{"formula": "tetragonal titanium aluminide (101)/rhombohedral Ge4As2Te7 (0001)", "xc": "r2SCAN+rVV10 with HSE06 band edges", "remark": "this method failed a lab check: a barrier's change between two metals on one substrate", "ΦBp [eV]": 0.108}
{"formula": "YCuS2", "sg": "P2_12_12_1", "case": "holes", "xc": "HSE06 + spin-orbit coupling", "maximum PF/τ at 300 K [×10¹⁰ W/(m K² s)]": 11, "maximum PF/τ at 600 K [×10¹⁰ W/(m K² s)]": 28, "maximum PF/τ at 900 K [×10¹⁰ W/(m K² s)]": 39}
{"formula": "Sc2MgHf2", "sg": "R-3m", "xc": "DFT (r2SCAN)", "Sc-site μ_spin magnitude (incl. SOC) [Bohr magnetons]": 0.32}
{"formula": "La2NiHfS5", "sg": "Cmc2_1", "xc": "DFT (r2SCAN)", "heat of formation [eV atom⁻¹]": -1.98}
{"formula": "Am2O2Br", "sg": "C2/m", "xc": "DFT (r2SCAN)", "elastic shear modulus [GPa]": 22.1, "Young's modulus E [GPa]": 58.7, "Poisson's ratio (μ)": 0.33, "crystallographic density Dx [g/cc]": 9.46, "hydrostatic bulk modulus [GPa]": 56.3, "elastic anisotropy (universal index)": 0.65}
{"formula": "tetragonal Zr2Ni (110) on trigonal hafnium ditelluride (0001)", "xc": "r2SCAN+rVV10", "interfacial work of separation [J/m2]": 1.79, "shortest film–substrate distance [Å]": 2.81, "Φ(film) − Φ(substrate) [eV]": -1.37}
{"formula": "Sr4Sb2Se", "sg": "I-42d", "xc": "r2SCAN+rVV10", "crystallographic density Dx [g/cc]": 4.76, "energy relative to competing phases [meV per atom]": 9, "cohesive energy [eV atom⁻¹]": 3.87}
{"formula": "SrPtAl2", "sg": "R-3m", "case": "neutral Sr vacancy, periodic cell with 32 atoms", "xc": "TASK", "DOS within ~0.4 eV of EF [states/eV per atom]": 0.350}
{"formula": "MgZr3Pt2CuAl2", "sg": "Amm2", "xc": "DFT-PBEsol", "volume per atom [A^3/atom]": 17.4}
{"formula": "Sr2ZnP2", "sg": "Cmc2_1", "xc": "HSE06 + spin-orbit coupling", "undoped conductivity σ divided by scattering time τ at 900 K [×10¹⁸ per Ω m s]": 0.00042}
{"formula": "TlBaMnCl5", "sg": "C2/c", "xc": "r2SCAN+U+rVV10", "Mn-site μ_spin magnitude (incl. SOC) [Bohr magnetons]": 4.35}
{"formula": "Y2Pd3CuGa4", "sg": "P-4m2", "xc": "DFT (r2SCAN)", "heat of formation [eV atom⁻¹]": -0.73}
{"formula": "Hf3Au2Al", "sg": "Fd-3m", "xc": "DFT (r2SCAN)", "imaginary dielectric function ε2 (interband only) at 3 eV": 9.4, "imaginary dielectric function ε2 (interband only) at 5 eV": 9.6}
{"formula": "Y2TeSeF2", "sg": "C2/m", "case": "(010)-plane biaxial strain: +0.5%", "xc": "hybrid DFT (HSE06)", "calculated minimum vertical band gap [eV]": 1.641}
{"formula": "Co2UN2", "sg": "I4_1/amd", "xc": "DFT (r2SCAN)", "crystallographic density Dx [g/cc]": 10.39, "energy relative to competing phases [meV per atom]": 444, "cohesive energy [eV atom⁻¹]": 5.39, "total density of states (TDOS) at EF [per eV per atom]": 0.50}
{"formula": "LiS8", "sg": "Cm", "case": "at 4.5 gigapascals", "xc": "v2-sregTM", "calculated electronic band gap [eV]": 0.00}